Ti3Ag [Pm-3n]
functional: DFT (r2SCAN)
enthalpy of formation: 0.03 eV/atom

tetragonal LaPt2Al4Si [P4/nmm]
functional: DFT (r2SCAN)
enthalpy of formation: -1.02 eV/atom

Mn3.75Zr1.25Si3 [P63/mcm], random alloy
functional: DFT (r2SCAN)
enthalpy of formation: -0.39 eV/atom

trigonal Co2In2Si3 [P-3m1]
functional: DFT (r2SCAN)
enthalpy of formation: -0.25 eV/atom

monoclinic HfAu5 [C2/m]
functional: DFT (r2SCAN)
enthalpy of formation: -0.30 eV/atom

monoclinic LiPbMgCl5 [C2/c]
functional: r²SCAN+rVV10
enthalpy of formation: -1.86 eV/atom

monoclinic BaCrWO6 [C2]
functional: r²SCAN+U
enthalpy of formation: -2.49 eV/atom

monoclinic ordered InTe0.25S0.75 [C2/m], Cm-ordered, unlike-pair fraction 0%
functional: DFT (r2SCAN)
enthalpy of formation: -0.59 eV/atom